Calculated properties

cubic Al3GaAs4 [P-43m] by PBEsol → cell volume V 183.0 Å³, number of formula units Z 1
NbP [P-6m2] by PET-OMAD-S (machine-learned potential) → cell volume 31.07 Å³, number of formula units Z 1, volume per atom 15.53 Å³
rhombohedral SrZrO3 [R-3c] by r2SCAN → volume of the conventional unit cell (hexagonal axes, Z = 6) 418.5 Å³, volume per atom 13.95 Å³
cubic Cs2LiSbBr6 [Fm-3m] by r2SCAN+rVV10 → conventional cell volume (40 atoms) 1328 Å³
trigonal Cd3SSe2 [P-3m1] by CHGNet 0.3.0 (machine-learned potential) → volume of the conventional unit cell (Z = 1) 138.5 Å³
orthorhombic Fe5Sb4 [Imm2] by r2SCAN → unit cell volume (18 atoms) 312.8 Å³
MgSn2O3 [Cmc21] by PBE+D3(BJ) → volume of the conventional unit cell 406.0 Å³, number of atoms in the cell 24
orthorhombic MgZn3Se4 [Pmm2] by PBEsol → cell volume 186.1 Å³, number of formula units Z 1